Computed values

## ordered Hf0.5Zr0.5O2 (space group P21)
r2SCAN results
remark: signs depend on the cell's orientation
piezoelectric charge constant (d14): 0.2 pC/N
piezoelectric charge constant (d16): 7.5 pC/N
piezoelectric charge constant (d21): -2.3 pC/N
piezoelectric charge constant (d22): -1.8 pC/N
piezoelectric charge constant (d23): -3.6 pC/N
piezoelectric charge constant (d25): 0.6 pC/N

## LuInO3 (space group P63cm)
r2SCAN results
remark: signs depend on the cell's orientation
piezoelectric charge constant (d15): 0.1 pC/N
piezoelectric charge constant (d31): -0.1 pC/N
piezoelectric charge constant (d33): -0.2 pC/N

## Bi(HSeO3)(SeO3) (space group Cc)
r2SCAN+rVV10 and r2SCAN results
remark: signs depend on the cell's orientation
piezoelectric charge constant (d11): -2.0 pC/N
piezoelectric charge constant (d12): -2.4 pC/N
piezoelectric charge constant (d13): 6.1 pC/N
piezoelectric charge constant (d15): 4.7 pC/N
piezoelectric charge constant (d24): -2.3 pC/N
piezoelectric charge constant (d26): -8.5 pC/N